Simulation summary

Task: estimate the vdW-DF3-opt2 result for AgSbTeS (C2/m).
Answer: volume of the unit cell (Z = 4) 438.9 Å³ and volume per atom 27.43 Å³